formula & space group & theory & unit cell volume (18 atoms) [Å³] \\
\hline
monoclinic TlCu₂(CN)₃ & Cm & r²SCAN & 314.8 \\